Calculated properties

Crystal  Symmetry  Theory  Result
Y4NiPt3  Pm  r²SCAN  Y 4d PDOS per atom integrated over occupied states 2.0; DOS-weighted average of E − E_F over occupied Y 4d states -2.53 eV; Ni 3d PDOS per atom integrated over occupied states 8.9; DOS-weighted average of E − E_F over occupied Ni 3d states -1.47 eV; Pt 5d PDOS per atom integrated over occupied states 9.0; DOS-weighted average of E − E_F over occupied Pt 5d states -3.55 eV
Ca5Sn3H  I4/mcm  r²SCAN  majority-minus-minority spin polarisation of the current -39 %; smallest principal value of the plasma frequency tensor 1.29 eV; ħω_p (largest principal component) 2.06 eV; bulk resistivity times mean free path, ρ_0λ 43.4 10⁻¹⁶ Ω m²; ρ_0λ along the optimal transport axis 27.7 10⁻¹⁶ Ω m²; resistivity times electron mean free path along the axis where the product is largest 60.6 10⁻¹⁶ Ω m²